* La3S4 (I-43d): r2SCAN meta-GGA free-carrier plasma frequency 2.1 eV, ⟨v_F²⟩^(1/2) 0.19 ×10⁶ m/s, electron–phonon coupling-weighted log-average phonon energy ħω_log 12 meV, α²F(ω)/ω-weighted RMS phonon energy 15 meV, EPC constant λ × second moment of the phonon energy ⟨ω²⟩ 360 meV², phonon energy at which the cumulative electron-phonon coupling λ(ω) reaches half its total 10 meV
* PrAgSb2 (P4/nmm): r2SCAN meta-GGA free-carrier plasma frequency 4.6 eV, ⟨v_F²⟩^(1/2) 0.92 ×10⁶ m/s, electron–phonon coupling-weighted log-average phonon energy ħω_log 11 meV, α²F(ω)/ω-weighted RMS phonon energy 13 meV, EPC constant λ × second moment of the phonon energy ⟨ω²⟩ 52 meV², phonon energy at which the cumulative electron-phonon coupling λ(ω) reaches half its total 12 meV
* YIr2Si2 (I4/mmm): PBEsol+SOC free-carrier plasma frequency 4.3 eV, ⟨v_F²⟩^(1/2) 0.52 ×10⁶ m/s, spin-summed Fermi-level DOS 0.42 per eV per atom, electron-phonon interaction constant λel-ph 0.32, λtr 0.33, phonon energy ħω where cumulative λtr(ω) reaches λtr/2 17 meV
* Nb₄CoSi (P4/mcc, #124): r2SCAN meta-GGA free-carrier plasma frequency 2.7 eV, ⟨v_F²⟩^(1/2) 0.22 ×10⁶ m/s, spin-summed Fermi-level DOS 0.94 per eV per atom, electron-phonon interaction constant λel-ph 0.73, λtr 0.74, phonon energy ħω where cumulative λtr(ω) reaches λtr/2 18 meV